compound & space group & theory & remark & result \\
\hline
Hf2GeO6 & P321 & DFT-HSE06 & - & cell volume (27 atoms) 304.8 Å³ \\
MgHg₂ZnTe₄ & P-4m2 & PET-MAD-S 1.6+D3(BJ) (machine-learned potential) & - & volume of the conventional unit cell 260.4 Å³; number of formula units Z 1 \\
ZrTiNi₆ & P6₃/mmc & DFT-r2SCAN & - & unit-cell volume 193.6 Å³; number of formula units Z 2; volume per atom 12.10 Å³ \\
Zn₃Ti₂O₇ & Cmc2₁ & DFT-r2SCAN & - & cell volume V 489.1 Å³; number of formula units Z 4 \\
ScZrRuGa & P4mm & PET-OMAD-S (machine-learned potential) & - & conventional cell volume (4 atoms) 69.35 Å³ \\
TiNbAlC & P-3m1 & DFT-PBEsol & - & conventional cell volume 111.8 Å³; number of formula units Z 2 \\
Mg₈Cd₁₅BeSe₁₆S₈ & P1 & HSEsol & - & volume of the unit cell 1221 Å³; number of atoms in the cell 48; volume per atom 25.44 Å³ \\
Mg₂TiSnO₆ & R3 & LDA+U & - & cell volume (hexagonal axes, Z = 3) 320.9 Å³ \\
AgAlSe₂ & P-4m2 & PET-MAD-S 1.6 (machine-learned potential) & - & volume of the conventional unit cell (Z = 1) 98.09 Å³; volume per atom 24.52 Å³ \\
MnAg₂Sn & Fm-3m & OFR2 & - & unit-cell volume 286.3 Å³; number of atoms in the cell 16; volume per atom 17.89 Å³ \\
Gd3Ni13C2 & P6/mmm & PBE+U & - & unit-cell volume (Z = 1) 232.2 Å³ \\
Ba₅Nb₂O₁₀ & C2 & DFT-r2SCAN & - & unit cell volume 561.0 Å³; number of formula units Z 2 \\
Ti₃Co₂Ru₂Al & C2/m & DFT-r2SCAN & - & volume of the conventional unit cell 216.4 Å³; number of atoms in the cell 16 \\
Ga2Al2N3P & Cmm2 & PET-MAD-S 1.6 (machine-learned potential) & - & cell volume V (Z = 2) 207.0 Å³ \\
CaNi₂RuB₂ & P6/mmm & DFT-r2SCAN & - & volume of the conventional unit cell (Z = 3) 209.0 Å³; volume per atom 11.61 Å³ \\
SrFe₂Ge₂ & C2/m & DFT-r2SCAN & - & unit cell volume 186.6 Å³; number of formula units Z 2; volume per atom 18.66 Å³ \\
BeAg₂I₂Br₂ & Fmm2 & DFT-r2SCAN & - & unit cell volume (28 atoms) 903.1 Å³ \\
ordered Zr₁.₅Ti₀.₅Cu & P4mm & DFT-r2SCAN & - & unit cell volume (6 atoms) 109.5 Å³ \\
ReCu4In & F-43m & DFT-PBEsol & - & cell volume V (24 atoms) 314.6 Å³ \\
(SF₃)(AsF₆) & P6₃ & PBE+D3 & - & unit cell volume 354.2 Å³; number of formula units Z 2 \\
ZrTi₂O & Cmmm & DFT-r2SCAN & - & cell volume V (Z = 2) 118.4 Å³ \\
CaZn₃Bi₂N₆ & P1 & PET-OMAD-S (machine-learned potential) & - & volume of the unit cell (Z = 1) 175.3 Å³ \\
Cs₂Cu₂HfSe₄ & P1 & DFT-HSE06 & - & unit cell volume 560.6 Å³; number of formula units Z 2 \\
HfMoN₂ & P-6m2 & PET-OMat-S (machine-learned potential) & - & cell volume V (4 atoms) 50.47 Å³ \\
In₃GaAsPSb₂ & Cm & DFT-PBEsol & - & cell volume V 464.5 Å³; number of formula units Z 2 \\
InGa₃AsSb₃ & P3m1 & DFT-r2SCAN & - & unit cell volume 231.1 Å³; number of formula units Z 1 \\
CuSe₂F & C222₁ & SevenNet-0 (machine-learned potential) & doubtful: it relaxed to a cell whose proportions differ from the given one's by over 8% & cell volume V (16 atoms) 304.9 Å³ \\
LiCaCuSiS₄ & P2₁/c & DFT-r2SCAN & - & unit-cell volume (32 atoms) 633.0 Å³ \\
MgGeO₃ & C2/m & DFT-PBEsol & - & conventional cell volume 202.8 Å³; number of formula units Z 4 \\
FeSbTe & P21/c & DFT-PBEsol & - & unit-cell volume 237.0 Å³; number of formula units Z 4 \\
HfTi2Mo2N5 & R3m & SevenNet-l3i5 (machine-learned potential) & - & unit cell volume (hexagonal axes) 312.6 Å³; number of atoms in the cell 30 \\
NaAgF₂ & P2₁/m & DFT-PBEsol & - & cell volume V 106.2 Å³; number of formula units Z 2 \\